K2VO8P2 (P4bm, No. 100); r2SCAN+U; magnetic moment per formula unit 0.00 μB
Fe2NaRbO4 (C2, No. 5); PBE; magnetic moment 0.00 μB/formula unit
CoScF6 (R-3, No. 148); r²SCAN (remark: other calculations of this phase find no net moment); total spin moment 4.0 μB per formula unit
RuPdAl2 (P4/mmm); r²SCAN; net moment per formula unit 0.00 μB
Bi3InBa2 (Pnma, No. 62); r²SCAN; total magnetic moment per formula unit 0.00 μB
B2P2O7F2 (P1); r²SCAN; net magnetic moment 0.00 μB/formula unit
SrScO4B (Pnma, No. 62); r²SCAN; total magnetic moment 0.00 μB/formula unit
La2PdH2O2 (I4/mmm); r²SCAN; net magnetic moment 0.00 μB per formula unit